Q: What does DFT-r2SCAN give for Sr2GaPaO6 [P21/c]?
A: The average volume per atom is 13.8 Å³ per atom.